scheelite-type BaWO4 (I41/a): calculated and measured properties

Lattice thermal conductivity at 300 K. Calculations give 2.163 W/(m K) with PBEsol, 2.472 W/(m K) with r²SCAN, 2.43 W/(m K) with Boltzmann equation in PET-MAD, on a structure that the potential relaxed and DFT didn't, by the Boltzmann equation in a learned potential, 2.042 W/(m K) with PET-OMAD-S (machine-learned potential), 2.49 W/(m K) with Boltzmann equation in r2SCAN, 2.12 W/(m K) with Boltzmann equation in the hybrid HSE06, by the Boltzmann equation in HSE06, 1.5 W/(m K) with Slack's formula on PBE's elastic constants, 2.53 W/(m K) with Boltzmann equation in r2SCAN+U and 1.6 W/(m K) with Slack's formula on r2SCAN's elastic constants. Measurements give 3 W/(m K) (thermal conductivity, tetragonal).

Heat capacity at 300 K. Calculations give 117 J/(K mol BaWO4) with a learned potential, quasi-harmonic to first order, at constant pressure, without any electrons' part, on a structure that the potential relaxed and DFT didn't, 118.2 J/(K mol BaWO4) with PBEsol, 117.4 J/(K mol BaWO4) with r²SCAN, 118.7 J/(K mol BaWO4) with PET-OMAD-S (machine-learned potential) and 118.2 J/(K mol BaWO4) with PBEsol, quasi-harmonic to first order, at constant pressure, with the electrons' part, if any. In the lab it is 133.8 J/(mol K) (heat capacity, 298 K).

Entropy at 300 K. Calculations give 158.1 J/(K mol BaWO4) with PET-OMAD-S (machine-learned potential), 156.1 J/(K mol BaWO4) with PBEsol and 153.8 J/(K mol BaWO4) with r²SCAN. In the lab it is 154.1 J/(mol K) (standard entropy, 298 K) and 152 J/(mol K) (standard entropy, tetragonal).